Within r2SCAN meta-GGA, ThPb (I4₁/amd, no. 141) is found to have a unscreened plasma energy of free electrons of 4.49 eV, a least unscreened plasma energy over polarisations of 4.35 eV, a lowest plasmon of 13.59 eV, a plasmonic quality −ε1/ε2 at 633 nm of 0.08, a sunlight absorbed by an opaque piece of 38 % and a daylight through a 10 nm film of 21 %.
CeP₂O₆F₂ (P3̄m1, no. 164) was studied in r2SCAN+rVV10, where its quadrupole coupling size (O) equals 5.48 MHz, its highest NQR line (O) equals 1.64 MHz, its field gradient Vzz (F) equals 17.2 ×10²¹ V/m² and its field gradient's asymmetry (F) equals 0.00.
Within HSE06 + spin-orbit coupling, the interface of GaN with AlGaN (87.5% Al), strained to GaN (0001) is found to have an electron barrier from the first layer into the second of 1.11 eV, a theoretical first layer's gap of 3.22 eV and a theoretical second layer's gap of 4.80 eV.
Within r2SCAN meta-GGA, aluminium nitride (+1% uniaxial strain along [0001]) is found to have a lattice constant a of 3.099 Å, a lattice constant c of 5.025 Å, a density of 3.257 g/cm³, a mean distance to the nearest neighbour of 1.889 Å, a shortest distance from N to its first shell of neighbours of 1.889 Å and a longest distance from N to its first shell of neighbours of 1.907 Å. Experimentally, unstrained AlN (2H, P63mc) has a density of 3.26 g/cm³. Experimentally, unstrained AlN (hexagonal, P63mc) has a = 3.11, c = 4.979 Å.
Ag₂SiS₃ (P2₁/c, no. 14) was studied in r2SCAN meta-GGA, where its rms displacement along one axis at 298 K (Ag) equals 0.192 Å, its rms displacement along one axis at 298 K (Si) equals 0.115 Å and its rms displacement along one axis at 298 K (S) equals 0.133 Å.
Within AK13, Cu₂HgSiS₄ (I4̄2m, no. 121) is found to have a median energy of the optical transitions of 4.862 eV.
Within r2SCAN meta-GGA, Pd₆Ge₂Si (P6̄2m, no. 189) is found to have a field gradient Vzz (Ge) of 7.25 ×10²¹ V/m², a field gradient's asymmetry (Ge) of 0.00, a quadrupole coupling size (Ge) of 34.4 MHz, a highest NQR line (Ge) of 5.73 MHz, a field gradient Vzz (Si) of -0.51 ×10²¹ V/m² and a field gradient's asymmetry (Si) of 0.00.
Within r2SCAN+U, CeNiV₂O₈ (P3̄m1, no. 164) is found to have a field gradient Vzz (Ni) of 0.066 ×10²¹ V/m², a field gradient's asymmetry (Ni) of 0.00, a quadrupole coupling size (Ni) of 0.260 MHz, a highest NQR line (Ni) of 0.130 MHz, a field gradient Vzz (V) of -0.26 ×10²¹ V/m² and a field gradient's asymmetry (V) of 0.00.
Within r2SCAN+rVV10, Cs₃Ca₂NpS₆ (C2/m, no. 12) is found to have an other spins edge below the valence band top of 0.58 eV and an other spins edge above the conduction band bottom of 0.91 eV.
ScMgCuAu (F4̄3m, no. 216) was studied in r2SCAN meta-GGA, where its colour CIELAB (L*) equals 75, its colour CIELAB (a*) equals 7, its colour CIELAB (b*) equals 10 and its colour CIELAB (C*) equals 12.
The Li interstitial in Sr₃O(CO₄) (I4/mcm, no. 140) was studied in r2SCAN with HSE06 band edges (remark: further charges may be stable), where its transition level above valence band (+1/0) equals 5.53 eV and its transition level below conduction band (+1/0) equals 1.05 eV.
Within r2SCAN meta-GGA, Cd₄Al₆O₁₂S (I4̄3m, no. 217) is found to have a powder d of 0.68 pm/V, a largest d with pump and harmonic polarised alike of 0.93 pm/V, a refractive index of 1.753 and a Miller ratio of 0.077 pm/V.
Cu₂AlBS₄ (I4̄, no. 82) (at 600 K) was studied in r2SCAN meta-GGA, where its frequency below which heat is carried (50%) equals 42 cm-1 and its frequency below which heat is carried (90%) equals 79 cm-1.
Within r2SCAN meta-GGA, YMgSn (Pnma) is found to have a field gradient Vzz (Sn) of 11.5 ×10²¹ V/m² and a field gradient's asymmetry (Sn) of 0.02.
Within HSE06 hybrid DFT, the europium aluminium borate(110) surface (C2, no. 5) (terminated by O over O and Al, from the bulk band edges) is found to have a surface ionization energy of 8.72 eV.
Within HSE06 + spin-orbit coupling, hole transport in spinel zinc gallium oxide (Fd3̄m, no. 227) is found to have a highest power factor over relaxation time (300 K) of 55 ×10¹⁰ W/(m K² s), a highest power factor over relaxation time (600 K) of 70 ×10¹⁰ W/(m K² s) and a highest power factor over relaxation time (900 K) of 79 ×10¹⁰ W/(m K² s).